Simulation summary

## sodium thallium cadmium sulfide NaTlCdS2 (C2/m)
PET-OMAD-S (machine-learned potential) results
unit cell volume: 500.2 Å³
number of atoms in the cell: 20

## NbWSe4 (P-3m1)
r²SCAN+D3(BJ) results
cell volume (Z = 2): 255.4 Å³
volume per atom: 21.28 Å³

## hafnium gallium carbide Hf3GaC (Cmcm)
r²SCAN results
unit cell volume (Z = 4): 339.0 Å³
volume per atom: 16.95 Å³

## zinc-blende AlAs (F-43m)
GGA-PBEsol results
unit cell volume: 183.7 Å³
number of atoms in the cell: 8
volume per atom: 22.97 Å³

## barium niobium titanium oxide Ba2NbTiO6 (P4/mmm)
DFT-LDA results
unit cell volume: 128.1 Å³
number of formula units Z: 1

## CaAs2O6 (P-31m)
r²SCAN results
unit cell volume (9 atoms): 103.6 Å³

## WRu intermetallic (Pmma)
r²SCAN results
unit cell volume: 59.13 Å³
number of atoms in the cell: 4

## GeS2 (P4_2/nmc)
r²SCAN+D3(BJ) results
unit cell volume (6 atoms): 132.5 Å³

## La3Pt2Sn3 intermetallic (Cmcm)
r²SCAN results
volume of the unit cell: 841.0 Å³
number of atoms in the cell: 32

## Mg3Rh4Al intermetallic (P4/mmm)
r²SCAN+D3(BJ)-ATM+SOC results
conventional cell volume (8 atoms): 113.5 Å³

## Hf2Cu intermetallic (P4/mmm)
GGA-PBEsol results
unit cell volume: 108.1 Å³
number of atoms in the cell: 6

## TcO2 (P21/c)
SevenNet-l3i5 (machine-learned potential) results
cell volume V: 130.9 Å³
number of formula units Z: 4

## GaInAsSb (P3m1)
GGA-PBEsol results
unit cell volume: 113.3 Å³
number of atoms in the cell: 4

## yttrium titanium oxide Y3TiO6 (R3)
SevenNet-l3i5 (machine-learned potential) results
unit cell volume (hexagonal axes, Z = 3): 414.5 Å³

## potassium lithium tin chloride KLiSn4Cl10 (I422)
GGA-PBEsol results
unit cell volume: 805.1 Å³
number of formula units Z: 2

## manganese tin germanide MnSnGe (I4mm)
GGA-PBEsol results
volume of the unit cell (6 atoms): 103.1 Å³